{"compound": "Zr3Ta", "space_group": "Cmcm", "method": "r2SCAN", "distance to the convex hull [meV/atom]": 126, "cohesive energy per atom [eV/atom]": 6.13, "density of states at the Fermi level [per eV per atom]": 0.83, "bare linear specific-heat coefficient γb [mJ/(mol K²)]": 7.80, "ρ [g cm⁻³]": 8.63, "formation enthalpy with spin-orbit coupling [eV/atom]": 0.123}
{"compound": "ordered Hf0.5Zr2.5Si2", "space_group": "#83", "method": "r2SCAN", "distance to the convex hull [meV/atom]": 0.0, "cohesive energy per atom [eV/atom]": 6.27, "density of states at the Fermi level [per eV per atom]": 0.72, "bare linear specific-heat coefficient γb [mJ/(mol K²)]": 8.50, "ρ [g cm⁻³]": 6.67, "formation enthalpy with spin-orbit coupling [eV/atom]": -0.920}
{"compound": "ZrMoFe", "space_group": "#38", "method": "r2SCAN", "distance to the convex hull [meV/atom]": 65, "cohesive energy per atom [eV/atom]": 5.43, "density of states at the Fermi level [per eV per atom]": 0.72, "bare linear specific-heat coefficient γb [mJ/(mol K²)]": 5.10, "ρ [g cm⁻³]": 8.10}
{"compound": "ScRhGa2", "space_group": "#63", "method": "r2SCAN", "distance to the convex hull [meV/atom]": 24, "cohesive energy per atom [eV/atom]": 4.60, "density of states at the Fermi level [per eV per atom]": 0.58, "bare linear specific-heat coefficient γb [mJ/(mol K²)]": 5.44, "ρ [g cm⁻³]": 7.23}
{"compound": "Ti3SiN2", "space_group": "#194", "method": "r2SCAN, harmonic", "band-edge frequency ratio f_upper/f_lower of the first phononic bandgap calculated with r2SCAN (1 if no gap exists)": 1.03, "zero-point energy EZP from r2SCAN phonons [meV/atom]": 67.2, "r2SCAN vibrational entropy at 298 K [J/(mol K)]": 102.6}
{"compound": "ScCu2Au", "space_group": "#139", "method": "r2SCAN", "distance to the convex hull [meV/atom]": 85, "cohesive energy per atom [eV/atom]": 4.19, "density of states at the Fermi level [per eV per atom]": 0.36, "bare linear specific-heat coefficient γb [mJ/(mol K²)]": 3.44, "ρ [g cm⁻³]": 10.14, "formation enthalpy with spin-orbit coupling [eV/atom]": -0.396}
{"compound": "La4FeZn", "space_group": "#15", "method": "r2SCAN", "distance to the convex hull [meV/atom]": 111, "cohesive energy per atom [eV/atom]": 3.65, "density of states at the Fermi level [per eV per atom]": 0.95, "bare linear specific-heat coefficient γb [mJ/(mol K²)]": 13.38, "ρ [g cm⁻³]": 6.28}
{"compound": "ordered SnAs0.5P0.5", "space_group": "#166", "method": "r2SCAN", "distance to the convex hull [meV/atom]": 47, "cohesive energy per atom [eV/atom]": 3.21, "density of states at the Fermi level [per eV per atom]": 0.31, "bare linear specific-heat coefficient γb [mJ/(mol K²)]": 1.46, "ρ [g cm⁻³]": 6.32, "formation enthalpy with spin-orbit coupling [eV/atom]": -0.011}
{"compound": "titanium(IV) selenide (TiSe2)", "space_group": "#186", "method": "r2SCAN+rVV10", "distance to the convex hull [meV/atom]": 6, "cohesive energy per atom [eV/atom]": 4.74, "density of states at the Fermi level [per eV per atom]": 0.20, "bare linear specific-heat coefficient γb [mJ/(mol K²)]": 1.41, "ρ [g cm⁻³]": 5.08, "observed": "TiSe2 (P-3m1): cohesive energy = 4.49 eV per atom (heats of formation); TiSe2 (hexagonal, P-3m1): density = 5.26 g/cm³"}
{"compound": "La2Pd3Au", "space_group": "#69", "method": "r2SCAN", "distance to the convex hull [meV/atom]": 63, "cohesive energy per atom [eV/atom]": 4.75, "density of states at the Fermi level [per eV per atom]": 0.48, "bare linear specific-heat coefficient γb [mJ/(mol K²)]": 6.72, "ρ [g cm⁻³]": 9.52, "formation enthalpy with spin-orbit coupling [eV/atom]": -0.816}
{"compound": "La3AlO6", "space_group": "#36", "method": "a learned potential, harmonic, at constant volume, without any electrons' part, on a structure that the potential relaxed and DFT didn't", "harmonic phonon heat capacity at 298 K calculated with a machine-learned potential [J/(mol K)]": 198}
{"compound": "CaAg2GaS4", "space_group": "#121", "method": "r2SCAN", "distance to the convex hull [meV/atom]": 61, "cohesive energy per atom [eV/atom]": 3.71, "density of states at the Fermi level [per eV per atom]": 0.31, "bare linear specific-heat coefficient γb [mJ/(mol K²)]": 5.84, "ρ [g cm⁻³]": 4.51}